Computed values

1. Ca1 Cu2 Ga2 Sc1 in No. 164, (11-20) surface, 8.6 Å film: r²SCAN+D3(BJ)-ATM vacuum work function 4.03 eV
2. Pt2 S3 Se1, Sb at the S position (site 3 of 3) in a sheet, 1 in 18: HSE06 (remark: doubtful) vacuum work function 6.33 eV
3. FePd5 in Cmmm, (110) surface, ending in Pd over Pd and Pd: r2SCAN vacuum work function 4.75 eV
4. Pt5NiCu4 in P4/mmm, (110) surface, 7.7 Å film: HSE06 (remark: doubtful) vacuum work function 5.07 eV
5. Ir2In5, (001) film, about 11 Å thick, with Zn for the outermost In: PBEsol vacuum work function 4.41 eV
6. LiNbIr6 in Fm-3m, (110) surface: r2SCAN vacuum work function 4.58 eV
7. Cr1 V5 in No. 65, (100) surface, 6.2 Å film: PBEsol vacuum work function 4.91 eV
8. As2 Ba1 Nb1 Rh1 in No. 119, (100) surface, 12.2 Å film: r2SCAN vacuum work function 3.90 eV
9. Ga1 In2 Zr1 in No. 139, (100) surface, 4.1 Å film: r²SCAN+SOC vacuum work function 3.94 eV
10. NaCl-type rhodium monohydride, (110) surface, terminated by a half-occupied layer of RhH, with RhH beneath: r2SCAN vacuum work function 4.84 eV
11. Ca1 Hf2 N4 Zr1 in No. 166, (01-18) surface: r2SCAN vacuum work function 2.49 eV
12. Pd2 Pu1 Si2 in No. 139, (103) surface: r2SCAN vacuum work function 4.00 eV
13. Co1 Ge1 Hf1 in No. 62, (001) surface, 3.6 Å film: LDA vacuum work function 3.95 eV
14. Ca4 Fe9 O17 in No. 5, (001) surface, terminated by 3 O, with Fe beneath: r2SCAN vacuum work function 5.56 eV
15. Ba2IrPtZn6 in Fm-3m, (111) surface, ending in half a plane of Pt over BaZn3: r2SCAN vacuum work function 2.88 eV
16. B1 Co1 Ti1 in No. 189, (20-21) surface, no spin: r2SCAN vacuum work function 4.24 eV
17. Sb1 Sc2 Te1 in No. 194, (10-11) surface, Sc-terminated, with Sb beneath: r²SCAN+rVV10 vacuum work function 2.88 eV
18. Ti10Al3Sb3 in Fmm2, (010) surface: r2SCAN vacuum work function 3.72 eV
19. Ba1 Sr1 Zn3 in No. 63, (010) surface, Ba-terminated, with Zn beneath: r²SCAN+rVV10 vacuum work function 2.44 eV
20. Sr1 Zn2 in No. 194, (10-10) surface, 10.0 Å film: HSE06 vacuum work function 2.43 eV
21. Co1 Ga1 Zr1 in No. 189, (11-20) surface, terminated by a half-occupied layer of Ga, with 2 Zr beneath: r2SCAN vacuum work function 3.22 eV
22. Al3 Mn2 in No. 213, (310) surface: r2SCAN vacuum work function 4.21 eV
23. Ca1 Zn5 Zr4 in No. 123, (110) surface, 9.5 Å film: r2SCAN vacuum work function 3.85 eV
24. delta-U2Ti, (10-12) surface: r2SCAN vacuum work function 3.51 eV